Simulation summary

rev-vdW-DF2 run on orthorhombic CoBiS in Pmn2₁, orthorhombic, +2.25% biaxial strain in the (010) plane finished: volume per atom = 18.6 Å³ per atom